| crystal | symmetry | functional | number of electrons in occupied 2p states per C atom | normalized first moment of the occupied C 2p projected density of states about the VBM [eV] | number of electrons in occupied 1s states per H atom | normalized first moment of the occupied H 1s projected density of states about the VBM [eV] | number of electrons in occupied 2p states per O atom | normalized first moment of the occupied O 2p projected density of states about the VBM [eV] |
|---|---|---|---|---|---|---|---|---|
| C16H16ClN3O4 | P-1 | r2SCAN+rVV10 | 2.7 | -4.71 | 0.7 | -4.95 | 4.3 | -3.72 |